With r2SCAN+U, we obtain for Ca2Mn3O8 [C2/m] a specific heat at 300 K of 0.640 J/(g K).